HfTi2S3Se2Te (Cm); r2SCAN+D3(BJ); unit cell volume (18 atoms) 407.5 Å³
Y12Ag5In (#71); r2SCAN meta-GGA; unit cell volume (Z = 2) 1006 Å³
zincblende zinc monoselenide (#216); DFT (PBEsol); unit cell volume (Z = 4) 178.8 Å³
iron monoarsenide (#216); DFT (PBE); unit cell volume 146.2 Å³; number of atoms in the cell 8; volume per atom 18.28 Å³
Nb2Os (#164); SevenNet-l3i5 (machine-learned potential); unit cell volume (Z = 2) 101.5 Å³
SrSiN2 (#15); r2SCAN meta-GGA; unit cell volume (64 atoms) 825.6 Å³
CaNiSe2 (Cmcm); HSEsol; unit cell volume (16 atoms) 358.1 Å³
AgRh3Cu6 (#6); PET-OMat-S (machine-learned potential); unit cell volume (Z = 1) 132.7 Å³
In3Ga5As8 (R3m); r2SCAN meta-GGA; unit cell volume (hexagonal axes, 48 atoms) 1195 Å³; volume per atom 24.89 Å³
FeIr (#166); PET-OMat-S (machine-learned potential); unit cell volume (hexagonal axes, 6 atoms) 76.65 Å³
La2Au2Zn (#127); r2SCAN meta-GGA; unit cell volume 258.6 Å³; number of atoms in the cell 10
copper monoxide (#131); DFT (PBEsol); unit cell volume (4 atoms) 42.84 Å³
CaPdSn (P21/c); r2SCAN meta-GGA; unit cell volume (Z = 4) 292.7 Å³; volume per atom 24.39 Å³
ordered Cd0.5Hg0.5Se (#156); Stillinger-Weber (force field); unit cell volume (16 atoms) 446.6 Å³; volume per atom 27.91 Å³
V4C (#221); MACE-MPA-0 (machine-learned potential); unit cell volume (Z = 1) 62.80 Å³
Sn2CdSeTe2 (#5); HSE06 hybrid DFT; unit cell volume 350.8 Å³; number of atoms in the cell 12